Calculated properties

## PuBiLi₂O₆ (No. 148)
HSE06 hybrid DFT results
calculated bandgap: 2.1 eV